Simulation summary

r²SCAN gives Ag₅As [Cm, #8] a 4d-projected electron count per Ag site in the occupied bands of 9.9, an occupied Ag 4d band center relative to the Fermi level of -4.87 eV, a 4s-projected electron count per As site in the occupied bands of 1.9, an occupied As 4s band center relative to the Fermi level of -10.73 eV, a 4p-projected electron count per As site in the occupied bands of 3.8 and an occupied As 4p band center relative to the Fermi level of -3.58 eV. r²SCAN predicts that AuPd₄Ti₄ [I4/mmm, #139] has a 3d-projected electron count per Ti site in the occupied bands of 2.8, an occupied Ti 3d band center relative to the Fermi level of -1.80 eV, a 4d-projected electron count per Pd site in the occupied bands of 9.3, an occupied Pd 4d band center relative to the Fermi level of -3.67 eV, a 5d-projected electron count per Au site in the occupied bands of 9.6 and an occupied Au 5d band center relative to the Fermi level of -5.51 eV.